Simulation summary

With DFT (r2SCAN), we obtain for Hf2Nb3Si4 in P2_1/c, #14 a surface energy of the most stable facet and termination of 2.00 J/m² and a work function Φ for the most stable facet and termination of 4.75 eV.
With DFT (r2SCAN), we obtain for CsPdAs in Immm a surface energy of the most stable facet and termination of 0.15 J/m² and a work function Φ for the most stable facet and termination of 1.87 eV.
With DFT (r2SCAN), we obtain for Sc5S2 in C2/c, #15 a surface energy of the most stable facet and termination of 0.92 J/m² and a work function Φ for the most stable facet and termination of 2.63 eV.
With DFT (r2SCAN), we obtain for Fe3Ni6Ga in Cmmm, #65 a surface energy of the most stable facet and termination of 1.50 J/m² and a work function Φ for the most stable facet and termination of 4.74 eV.
Calculations on Nb4GaSnC2 in P-6m2 with DFT (r2SCAN) yield a surface energy of the most stable facet and termination of 0.67 J/m² and a work function Φ for the most stable facet and termination of 5.04 eV.